According to r2SCAN, Fe2As3Te (Pm) has an average Fe Bader charge of 0.34 e, an average As Bader charge of -0.22 e and an average Te Bader charge of -0.03 e.
At the r2SCAN+rVV10 level, RbAg2PSe4 (I-42m) shows an average Rb Bader charge of 0.80 e, an average Ag Bader charge of 0.35 e, an average P Bader charge of 0.55 e and an average Se Bader charge of -0.51 e.
At the r2SCAN level, Cu2InAlSe4 (I-4) shows an average Cu Bader charge of 0.42 e, an average In Bader charge of 1.12 e, an average Al Bader charge of 2.20 e and an average Se Bader charge of -1.04 e.
According to r2SCAN+rVV10, ordered CdI1.5Br0.5 (Pmm2) has an average Cd Bader charge of 0.87 e, an average I Bader charge of -0.40 e and an average Br Bader charge of -0.53 e.
At the r2SCAN level, SrPd3Sn2 (P6/mmm) shows an average Sr Bader charge of 1.44 e, an average Pd Bader charge of -0.67 e and an average Sn Bader charge of 0.28 e.
According to r2SCAN, Mg2Pt3Sb (R-3m) has an average Mg Bader charge of 1.63 e, an average Pt Bader charge of -1.21 e and an average Sb Bader charge of 0.38 e.
According to r2SCAN+rVV10, La3YTe6 (R-3) has an average La Bader charge of 1.74 e, an average Y Bader charge of 1.84 e and an average Te Bader charge of -1.18 e.
According to r2SCAN, TiNbMoAl (F-43m) has an average Ti Bader charge of 1.18 e, an average Nb Bader charge of 0.18 e, an average Mo Bader charge of -1.12 e and an average Al Bader charge of -0.23 e.
At the r2SCAN+rVV10 level, CaPb2Sn3Se6 (C2/m) shows an average Ca Bader charge of 1.49 e, an average Pb Bader charge of 0.91 e, an average Sn Bader charge of 0.96 e and an average Se Bader charge of -1.03 e.
According to r2SCAN, TlRhF4 (C2/c) has an average Tl Bader charge of 0.89 e, an average Rh Bader charge of 1.70 e and an average F Bader charge of -0.65 e.
At the r2SCAN level, Pd3AuGa2 (Ibam) shows an average Pd Bader charge of -0.29 e, an average Au Bader charge of -0.40 e and an average Ga Bader charge of 0.63 e.
According to r2SCAN, Ti2Sn (Cmcm) has an average Ti Bader charge of 0.76 e and an average Sn Bader charge of -1.52 e.
According to r2SCAN, Nd2AuP3 (Pnma) has an average Nd Bader charge of 1.72 e, an average Au Bader charge of -0.49 e and an average P Bader charge of -0.98 e.
At the r2SCAN level, Sr2MgGa3Sn4 (P-4m2) shows an average Sr Bader charge of 1.42 e, an average Mg Bader charge of 1.41 e, an average Ga Bader charge of -0.25 e and an average Sn Bader charge of -0.88 e.
At the r2SCAN level, LaMg3Pd2 (P6/mmm) shows an average La Bader charge of 1.27 e, an average Mg Bader charge of 1.29 e and an average Pd Bader charge of -2.57 e.
According to r2SCAN+rVV10, RbLuZnS3 (Cmcm) has an average Rb Bader charge of 0.83 e, an average Lu Bader charge of 1.99 e, an average Zn Bader charge of 0.85 e and an average S Bader charge of -1.23 e.
At the r2SCAN level, Mg5Si3 (P4/ncc) shows an average Mg Bader charge of 1.53 e and an average Si Bader charge of -2.56 e.
According to r2SCAN, Ba2Zn2Sn (Cmmm) has an average Ba Bader charge of 1.15 e, an average Zn Bader charge of -0.51 e and an average Sn Bader charge of -1.26 e.
According to r2SCAN+rVV10, chromium antimony triselenide (P2_1/m) has an average Cr Bader charge of 1.23 e, an average Sb Bader charge of 1.00 e and an average Se Bader charge of -0.74 e.
At the r2SCAN level, Sc8Ag2Sn (C2/m) shows an average Sc Bader charge of 0.95 e, an average Ag Bader charge of -2.50 e and an average Sn Bader charge of -2.32 e.
According to r2SCAN, YScW2C3 (Cm) has an average Y Bader charge of 1.71 e, an average Sc Bader charge of 1.69 e, an average W Bader charge of 0.99 e and an average C Bader charge of -1.79 e.
At the r2SCAN level, Pd2PtAu2 (C2/m) shows an average Pd Bader charge of 0.11 e, an average Pt Bader charge of -0.13 e and an average Au Bader charge of -0.05 e.
According to r2SCAN+rVV10, Sb2AsTe (R-3m) has an average Sb Bader charge of 0.37 e, an average As Bader charge of -0.45 e and an average Te Bader charge of -0.30 e.
According to r2SCAN, Ti6RhP2 (P-62m) has an average Ti Bader charge of 1.09 e, an average Rh Bader charge of -2.46 e and an average P Bader charge of -2.03 e.
At the r2SCAN level, TiIr6Al5 (Immm) shows an average Ti Bader charge of 1.61 e, an average Ir Bader charge of -2.14 e and an average Al Bader charge of 2.25 e.
According to r2SCAN, Li4Y3USe8 (R-3m) has an average Li Bader charge of 0.91 e, an average Y Bader charge of 1.96 e, an average U Bader charge of 1.83 e and an average Se Bader charge of -1.42 e.
According to r2SCAN+rVV10, C12H12HgI2N2 (P-1) has an average N Bader charge of -1.32 e, an average H Bader charge of 0.06 e, an average Hg Bader charge of 0.65 e, an average C Bader charge of 0.17 e and an average I Bader charge of -0.40 e.
At the r2SCAN level, Pt5CuZn6 (Cmmm) shows an average Pt Bader charge of -0.74 e, an average Cu Bader charge of 0.11 e and an average Zn Bader charge of 0.60 e.
At the r2SCAN level, YPd2F11 (I4/mcm) shows an average Y Bader charge of 2.47 e, an average Pd Bader charge of 1.95 e and an average F Bader charge of -0.58 e.
According to r2SCAN+U, La3NpO4Cl4 (P4mm) has an average La Bader charge of 2.13 e, an average Np Bader charge of 2.14 e, an average O Bader charge of -1.34 e and an average Cl Bader charge of -0.79 e.
According to r2SCAN, Sc5Ni2Cu (I4/mcm) has an average Sc Bader charge of 1.31 e, an average Ni Bader charge of -2.13 e and an average Cu Bader charge of -2.18 e.
At the r2SCAN+rVV10 level, C23H16 (P-1) shows an average C Bader charge of -0.03 e and an average H Bader charge of 0.04 e.